{"compound": "intermetallic Mg₂NiSn₂", "space_group": "C2/m, No. 12", "method": "r2SCAN meta-GGA", "conventional cell volume (Z = 4) [Å³]": 412.4}
{"compound": "MgPbS₂ (magnesium lead sulfide)", "space_group": "Pmmn, No. 59", "method": "PET-MAD-S 1.6 (machine-learned potential)", "conventional cell volume [Å³]": 178.8, "number of atoms in the cell": 8}
{"compound": "Ta₂Sb (tantalum antimonide)", "space_group": "P4/nmm, No. 129", "method": "r2SCAN meta-GGA", "conventional cell volume [Å³]": 129.5, "number of formula units Z": 2}
{"compound": "intermetallic Ti₂AgAl₃", "space_group": "Cmmm, No. 65", "method": "EAM (force field)", "remark": "doubtful: it relaxed to a cell whose proportions differ from the given one's by over 8%", "conventional cell volume (12 atoms) [Å³]": 209.1, "volume per atom [Å³]": 17.42}
{"compound": "K₄GaBr₅ (potassium gallium bromide)", "space_group": "I4, No. 79", "method": "PET-OMat-S (machine-learned potential)", "conventional cell volume (20 atoms) [Å³]": 736.9}
{"compound": "LaMg₂P₂ (lanthanum magnesium phosphide)", "space_group": "P-3m1, No. 164", "method": "r2SCAN meta-GGA", "conventional cell volume (Z = 1) [Å³]": 111.2}
{"compound": "LaCuSi", "space_group": "P63/mmc", "method": "r2SCAN meta-GGA", "conventional cell volume [Å³]": 129.1, "number of formula units Z": 2, "volume per atom [Å³]": 21.51}
{"compound": "6H-rubidium nickel fluoride", "method": "r²SCAN+U", "conventional cell volume [Å³]": 423.6, "number of formula units Z": 6, "volume per atom [Å³]": 14.12}
{"compound": "intermetallic NbNi₂Zn", "space_group": "Fm-3m, No. 225", "method": "revTPSS", "conventional cell volume [Å³]": 204.0, "number of atoms in the cell": 16, "volume per atom [Å³]": 12.75}
{"compound": "Na₅H₄F", "space_group": "R-3m, No. 166", "method": "DFT (PBEsol)", "conventional cell volume (hexagonal axes) [Å³]": 402.2, "number of formula units Z": 3}
{"compound": "ordered BaMgSe₀.₅S₁.₅", "space_group": "C2/m, No. 12", "method": "r²SCAN+rVV10", "conventional cell volume [Å³]": 431.0, "number of atoms in the cell": 16, "volume per atom [Å³]": 26.94}
{"compound": "Ba₂Ca₂As₂O", "space_group": "I4/mmm, No. 139", "method": "DFT (PBEsol)", "conventional cell volume (Z = 2) [Å³]": 366.0, "volume per atom [Å³]": 26.14}
{"compound": "MgZnO₂ (magnesium zinc oxide)", "space_group": "P-6m2, No. 187", "method": "CHGNet 0.3.0 (machine-learned potential)", "conventional cell volume [Å³]": 46.39, "number of formula units Z": 1}
{"compound": "As₂Te", "space_group": "P-3m1, No. 164", "method": "rev-vdW-DF2", "conventional cell volume [Å³]": 71.73, "number of atoms in the cell": 3}
{"compound": "HgZnS₂ (mercury zinc sulfide)", "space_group": "P6₃mc, No. 186", "method": "DFT (PBEsol)", "conventional cell volume [Å³]": 176.9, "number of formula units Z": 2}
{"compound": "Zr2Se", "space_group": "P63/mmc", "method": "r2SCAN meta-GGA", "conventional cell volume (6 atoms) [Å³]": 131.6, "volume per atom [Å³]": 21.94}
{"compound": "Cs₂KAgF₆ (cesium potassium silver fluoride)", "space_group": "I4/mmm, No. 139", "method": "r²SCAN+rVV10", "conventional cell volume (20 atoms) [Å³]": 386.6, "volume per atom [Å³]": 19.33}
{"compound": "Mn6AlGe", "space_group": "P-6m2", "method": "DFT (PBEsol)", "remark": "not the ground state", "conventional cell volume (Z = 1) [Å³]": 91.76}
{"compound": "Bi2Te3-type indium(III) telluride", "method": "rev-vdW-DF2", "conventional cell volume (hexagonal axes) [Å³]": 461.7, "number of atoms in the cell": 15, "volume per atom [Å³]": 30.78}
{"compound": "intermetallic Sc₅Pt₄Sn", "space_group": "P4/mmm, No. 123", "method": "MS-B86bl", "conventional cell volume [Å³]": 189.6, "number of atoms in the cell": 10, "volume per atom [Å³]": 18.96}
{"compound": "TiZn3", "space_group": "P63/mmc", "method": "vdW-DF-C09", "conventional cell volume (8 atoms) [Å³]": 112.5}
{"compound": "LiTaRuSi (lithium tantalum ruthenium silicide)", "space_group": "F-43m, No. 216", "method": "PET-OMat-S (machine-learned potential)", "conventional cell volume [Å³]": 220.4, "number of formula units Z": 4}
{"compound": "gamma-TiCu", "method": "DFT (PBE)", "conventional cell volume (4 atoms) [Å³]": 57.93}
{"compound": "La₂NiGe₃ (lanthanum nickel germanide)", "space_group": "Pmm2, No. 25", "method": "PET-OMat-S (machine-learned potential)", "conventional cell volume [Å³]": 134.8, "number of formula units Z": 1}